[r2SCAN] MoCuO3 (space group #2): unit cell volume (80 atoms) = 1067 Å³
[Stillinger-Weber (force field)] HgZn2Se3 (space group #24): unit cell volume = 555.3 Å³, number of atoms in the cell = 24, volume per atom = 23.14 Å³
[r2SCAN+rVV10] BiAgTeBr2 (space group #63): unit cell volume = 584.8 Å³, number of atoms in the cell = 20
[r2SCAN+U] Ni2MoO6 (space group P42/mnm): unit cell volume (Z = 2) = 180.0 Å³